Computed values

Q: What does DFT (PBEsol) give for Fe3NiB4 (Pmn21) (remark: another spin order may be lower)?
A: The M_tot is 2.36 μB per formula unit.